## Ra2La2MnW2O12 (space group R-3m)
hybrid DFT (HSE06) results
sizes of the largest moments within atomic spheres (Mn): 4.13 μB

## C18H14F4I2N2S2 (space group P-1)
r2SCAN+rVV10 results
bulk modulus: 10 GPa

## In2Zn2S5 (space group P6_3mc), holes
r2SCAN+SOC results
remark: The undoped crystal's own electrons and holes change the coefficient by 10 μV/K or more up to 10¹⁹ per cm³ at 600 K and up to 10¹⁹ at 900 K, and the second set's often at heavier doping and lower temperature too. Those values, of which some even have their sign reversed, hang on the gap, and on giving electrons and holes the same relaxation time. r2SCAN usually makes a gap too narrow. HSE06 gives these bands a gap of 0.85 eV
Seebeck coefficient at 300 K (doping 1e+18 per cm³): 548 μV/K
Seebeck coefficient at 300 K (doping 1e+19 per cm³): 352 μV/K
Seebeck coefficient at 300 K (doping 1e+20 per cm³): 168 μV/K
Seebeck coefficient at 300 K (doping 1e+21 per cm³): 9 μV/K

## TaZn2N3 (space group Cmc2_1)
DFT (r2SCAN) results
remark: signs depend on the cell's orientation
electrons' part of the Pockels coefficient (r33): -2.27 pm/V
electrons' part of the Pockels coefficient (r42): 0.87 pm/V
electrons' part of the Pockels coefficient (r51): 0.94 pm/V
electrons' part of the Pockels coefficient (r23): 0.89 pm/V
electrons' part of the Pockels coefficient (r13): 0.92 pm/V

## Bi2PtNiO8 (space group P2/m)
DFT (PBEsol) results
lattice constant a: 4.657 Å
lattice constant b: 6.617 Å
lattice constant c: 4.718 Å
density: 9.135 g/cm³
mean distance to the nearest neighbour: 1.993 Å
β of the conventional cell: 90.71 °

## Sr5V3O12(O2) (space group P63/m), (0001) surface, ending in half a plane of Sr over 3 O and Sr3V3O6 and, on the other side, ending in O over half a plane of Sr and 3 O
DFT (r2SCAN) results
mean surface energy: 0.70 J/m²
mean tensile surface stress averaged over directions: 0.5 N/m

## PbZn5Ce2 (space group Cmcm)
DFT (r2SCAN) results
electrons per atom (filled shells, Pb 6s): 1.5
band centre from the Fermi level (filled shells, Pb 6s): -8.92 eV
electrons per atom (filled shells, Pb 6p): 3.4
band centre from the Fermi level (filled shells, Pb 6p): -2.04 eV

## cubic Ca3BiN(100)/rhombohedral Ga2O3(10-11) interface
r2SCAN+rVV10 results
work of separation: 2.09 J/m²
shortest distance across: 1.84 Å

## ordered Ba0.375Sr0.625MoO3 (space group P222)
r2SCAN+U results
calculated band gap: 0.9 eV

## W2Li2O7 (space group P-1), conduction-band electrons
r2SCAN+SOC results
remark: The electrons are so heavy that they may hop rather than move in bands, which the calculation assumes
highest power factor over relaxation time (300 K): 3.6 ×10¹⁰ W/(m K² s)
highest power factor over relaxation time (600 K): 3.5 ×10¹⁰ W/(m K² s)
highest power factor over relaxation time (900 K): 3.3 ×10¹⁰ W/(m K² s)

## MgPbSe2 (space group Pmc2_1), on the lattice of PbCdSe2
DFT (r2SCAN) results
onset of strong absorption (10 per μm): 2.878 eV
reflectance at 589 nm: 22.33 %
refractive index at 589 nm: 2.792
extinction coefficient at 589 nm: 0.000
refractive index at 193 nm: 1.567
extinction coefficient at 193 nm: 1.393

## Mo14VZr (space group Cmmm)
DFT (r2SCAN) results
interband ε2 (3 eV): 23
interband ε2 (5 eV): 16

## AuMg11Ba (space group C2/m)
DFT (r2SCAN) results
plasma frequency: 4.12 eV
rms Fermi velocity: 5.93 ×10⁵ m/s
resistivity times mean free path: 19.0 ×10⁻¹⁶ Ω m²
lowest plasma frequency: 3.79 eV
highest plasma frequency: 4.64 eV
resistivity times mean free path along best axis: 16.3 ×10⁻¹⁶ Ω m²

## monoclinic NbAlO4
a fit to the RPA's screening (on r2SCAN's bands) results
inverse range of the screening: 1.40 Å⁻¹

## Rb2Ni3PdF12 (space group R-3m)
r2SCAN+U results
field gradient Vzz (Rb): 1.12 ×10²¹ V/m²
field gradient's asymmetry (Rb): 0.02
quadrupole coupling size (Rb): 3.61 MHz
highest NQR line (Rb): 1.80 MHz
field gradient Vzz (Ni): 7.67 ×10²¹ V/m²
field gradient's asymmetry (Ni): 0.13

## VNaO2 (space group C2/m)
r2SCAN+U results
rms displacement along one axis at 0 K (Na): 0.057 Å
rms displacement along one axis at 0 K (V): 0.038 Å
rms displacement along one axis at 0 K (O): 0.053 Å

## Co2IrZn (space group P4/mmm)
DFT (LDA) results
density of states within about 0.2 eV of the Fermi level: 1.734 states/eV per atom
mean Fermi velocity: 1.922 10⁵ m/s
spin polarisation near the Fermi level: -62.69 %
largest spin moment on one atom: 1.619 μB

## ordered CsBa0.5Sr0.5Br3 (space group P2_1/c)
r2SCAN+SOC results
valence spin splitting: 0.00 meV
valence spin splitting coefficient α: 0.00 eV Å
conduction spin splitting: 0.00 meV
conduction spin splitting coefficient α: 0.00 eV Å

## FeLa2BaS5 (101) surface (space group I4/mcm), outermost layer a half layer of S, subsurface La, from the bulk band edges
DFT (r2SCAN) results
surface ionization energy: 4.5 eV

## TiZr4Hf2Sc (space group P4/mmm)
DFT (r2SCAN) results
width of hyperbolic range: 0.00 eV
mean interband ε2 from 800 to 2500 nm: 39

## ZrO2 (space group Pca2_1), zirconium 3d core state, reference: zirconium, in space group 194
DFT (r2SCAN) results
binding energy from the valence band top: 179.69 eV
binding energy shift: 0.89 eV
initial state part of the shift: -1.19 eV
screening part of the shift: 2.08 eV

## Co2Fe2B (space group Pmma)
DFT (r2SCAN) results
volume: 10 Å³ per atom

## CaPd2SiAs (space group I4mm)
DFT (r2SCAN) results
absorption of a small sphere in water (400 to 700 nm): 20 μm²/μm³
absorption of a small sphere in water (700 to 1350 nm): 7.0 μm²/μm³

## LaNbNi10 (space group Pmmm)
r2SCAN+SOC results
orbital moments (spins along c, Nb): -0.003 μB
orbital moments (spins along b, Nb): -0.002 μB